double perovskite CoMnNd2O6 was studied in r2SCAN+U, where its unit-cell volume (Z = 2) equals 232.0 Å³.
Within DFT (r2SCAN), Sc2As [I4/mmm] is found to have a unit-cell volume of 239.3 Å³, a number of atoms in the cell of 12 and a volume per atom of 19.94 Å³.